Calculated properties

r2SCAN run on ordered Hf0.5Zr1.5Zn [P4/mmm, #123] finished: colour CIELAB (L*) = 79, colour CIELAB (a*) = 2, colour CIELAB (b*) = 4, colour CIELAB (C*) = 5
r2SCAN run on Ir4Sn3Y2Zn [P-4m2, #115] finished: colour CIELAB (L*) = 77, colour CIELAB (a*) = -1, colour CIELAB (b*) = 3, colour CIELAB (C*) = 3
r2SCAN run on BaRh2Ga2 [Fddd] finished: colour CIELAB (L*) = 78, colour CIELAB (a*) = -1, colour CIELAB (b*) = 8, colour CIELAB (C*) = 8
r2SCAN run on LaRh4In6 [I-42m] finished: colour CIELAB (L*) = 77, colour CIELAB (a*) = 2, colour CIELAB (b*) = 6, colour CIELAB (C*) = 6
r2SCAN run on P5Y4Zr [I4/mmm, #139] finished: colour CIELAB (L*) = 67, colour CIELAB (a*) = 1, colour CIELAB (b*) = 2, colour CIELAB (C*) = 2
r2SCAN run on Ir6RhSc [Fm-3m, #225] finished: colour CIELAB (L*) = 89, colour CIELAB (a*) = 0.00, colour CIELAB (b*) = 3, colour CIELAB (C*) = 3
r2SCAN run on Al2ScTa [P4/mmm, #123] finished: colour CIELAB (L*) = 77, colour CIELAB (a*) = 0.00, colour CIELAB (b*) = 1, colour CIELAB (C*) = 1
r2SCAN+rVV10 run on CaHfSb3Zn [P21/m, #11] finished: colour CIELAB (L*) = 71, colour CIELAB (a*) = 0.00, colour CIELAB (b*) = -1, colour CIELAB (C*) = 1
r2SCAN run on Cd2RhSr [Cmcm, #63] finished: colour CIELAB (L*) = 82, colour CIELAB (a*) = 2, colour CIELAB (b*) = 1, colour CIELAB (C*) = 2
r2SCAN run on ordered ScZrSb0.5As0.5 [I4mm, #107] finished: colour CIELAB (L*) = 73, colour CIELAB (a*) = 3, colour CIELAB (b*) = 8, colour CIELAB (C*) = 8
r2SCAN run on AgAl4Pd3Sr2 [P-4m2, #115] finished: colour CIELAB (L*) = 88, colour CIELAB (a*) = -2, colour CIELAB (b*) = 7, colour CIELAB (C*) = 7
r2SCAN run on ZrNbAl [I4/mmm] finished: colour CIELAB (L*) = 76, colour CIELAB (a*) = 3, colour CIELAB (b*) = -3, colour CIELAB (C*) = 4
r2SCAN run on Ti7As2S2 [Imm2] finished: colour CIELAB (L*) = 78, colour CIELAB (a*) = 0.00, colour CIELAB (b*) = 2, colour CIELAB (C*) = 2
r2SCAN run on Sn5Y2 [Pmmn, #59] finished: colour CIELAB (L*) = 82, colour CIELAB (a*) = 0.00, colour CIELAB (b*) = 4, colour CIELAB (C*) = 4
r2SCAN run on In2Pt9Ti [P4/mmm, #123] finished: colour CIELAB (L*) = 85, colour CIELAB (a*) = -4, colour CIELAB (b*) = 3, colour CIELAB (C*) = 5
r2SCAN run on Ga3Sn4 [C2/m] finished: colour CIELAB (L*) = 97, colour CIELAB (a*) = 0.00, colour CIELAB (b*) = 0.00, colour CIELAB (C*) = 0.00
r2SCAN run on Hf3Zn5 [Cmcm, #63] finished: colour CIELAB (L*) = 77, colour CIELAB (a*) = 5, colour CIELAB (b*) = 7, colour CIELAB (C*) = 8
r2SCAN run on Hf4In3 [P6/mmm, #191] finished: colour CIELAB (L*) = 78, colour CIELAB (a*) = -4, colour CIELAB (b*) = 2, colour CIELAB (C*) = 5
r2SCAN run on MgNiIn4 [Cmcm] finished: colour CIELAB (L*) = 88, colour CIELAB (a*) = 0.00, colour CIELAB (b*) = 1, colour CIELAB (C*) = 1
r2SCAN run on 1T-lithium vanadium disulfide finished: colour CIELAB (L*) = 58, colour CIELAB (a*) = -1, colour CIELAB (b*) = -4, colour CIELAB (C*) = 4
r2SCAN run on AgSiSr [P-6m2, #187] finished: colour CIELAB (L*) = 83, colour CIELAB (a*) = -5, colour CIELAB (b*) = 6, colour CIELAB (C*) = 8
r2SCAN run on BiPd2Sc5 [I4/mcm, #140] finished: colour CIELAB (L*) = 70, colour CIELAB (a*) = 8, colour CIELAB (b*) = 1, colour CIELAB (C*) = 8
r2SCAN+rVV10 run on AgGe5Te6 [C2/m, #12] finished: colour CIELAB (L*) = 88, colour CIELAB (a*) = 0.00, colour CIELAB (b*) = -3, colour CIELAB (C*) = 3
r2SCAN run on B4NbZr [P6/mmm, #191] finished: colour CIELAB (L*) = 77, colour CIELAB (a*) = 5, colour CIELAB (b*) = 8, colour CIELAB (C*) = 9
r2SCAN run on Ag2AuZn7 [Cm] finished: colour CIELAB (L*) = 88, colour CIELAB (a*) = 0.00, colour CIELAB (b*) = 1, colour CIELAB (C*) = 1
r2SCAN run on Au6Pd5Ti [Cmmm, #65] finished: colour CIELAB (L*) = 84, colour CIELAB (a*) = -1, colour CIELAB (b*) = 2, colour CIELAB (C*) = 3
r2SCAN run on Ga4La3Si4 [C2/m, #12] finished: colour CIELAB (L*) = 78, colour CIELAB (a*) = 2, colour CIELAB (b*) = 1, colour CIELAB (C*) = 2
r2SCAN run on GaMoTaTi [P4mm, #99] finished: colour CIELAB (L*) = 80, colour CIELAB (a*) = 1, colour CIELAB (b*) = -2, colour CIELAB (C*) = 2
r2SCAN run on La2Pd6Al [R-3m] finished: colour CIELAB (L*) = 76, colour CIELAB (a*) = -3, colour CIELAB (b*) = -1, colour CIELAB (C*) = 4
r2SCAN run on TiTaNi6 [P-6m2] finished: colour CIELAB (L*) = 83, colour CIELAB (a*) = -1, colour CIELAB (b*) = -1, colour CIELAB (C*) = 1
r2SCAN run on Au4GaMg2Y [R-3m, #166] finished: colour CIELAB (L*) = 85, colour CIELAB (a*) = 0.00, colour CIELAB (b*) = -2, colour CIELAB (C*) = 2
r2SCAN run on AgLa2 [I4/mmm, #139] finished: colour CIELAB (L*) = 82, colour CIELAB (a*) = 1, colour CIELAB (b*) = 5, colour CIELAB (C*) = 5